Simulation summary

r2SCAN run on Rb4Au7Sn2 (R-3m) finished: cell volume (hexagonal axes, 39 atoms) = 1189 Å³
PBEsol run on Li₃LaAs₂ (P3̄m1) finished: cell volume (Z = 1) = 111.9 Å³